Computed values

rhombohedral PSe2Ti2 in R-3m was studied in rVV10, where its C33 equals 65.09 GPa, its C44 equals 17.41 GPa and its Poisson's ratio (Voigt–Reuss–Hill average) equals 0.260. Within DFT (r2SCAN), rhombohedral B6Ba7O18Rh in R-3 is found to have a B/G of 2.36, a longitudinal speed of sound of 4.72 km/s, a shear wave velocity of 2.45 km/s, a vm of 2.75 km/s, a Debye temperature (ΘD) of 334 K and a κL,min of 0.89 W m-1 K-1. Within DFT (r2SCAN), orthorhombic zinc metatitanate in Cmc21 (remark: signs depend on the cell's orientation) is found to have an electro-optical coefficient r42 of 39.9 pm/V, an electro-optical coefficient r51 of 23.5 pm/V, an electro-optical coefficient r33 of 15.4 pm/V, an electro-optical coefficient r23 of 7.81 pm/V and an electro-optical coefficient r13 of 2.86 pm/V. Pnma Sr2Si(100) on 4H SiC(10-10) was studied in r2SCAN+rVV10, where its ideal work of separation (W_sep) equals 1.74 J/m2, its d_min (film–substrate) equals 2.52 angstrom and its interfacial dipole energy equals -2.97 eV. rhombohedral CaNaO6Ta2 in R32 was studied in DFT (r2SCAN), where its heat of formation equals -3.01 eV atom⁻¹. Within r2SCAN+rVV10, In2U3Se6 in C2/m is found to have a U–Se nearest-neighbor distance of 2.88 angstrom and an In–Se nearest-neighbor distance of 3.24 angstrom. Within PET-OMat-S (machine-learned potential), tetragonal Hf2IrSi2 in P4/mbm (remark: without LO-TO splitting) is found to have a highest phonon wavenumber at q = 0 (without LO–TO splitting) of 461 cm^-1. hexagonal AgBiCdF6 in P-6 was studied in hybrid DFT (HSE06), where its computed band-gap energy equals 4.95 eV.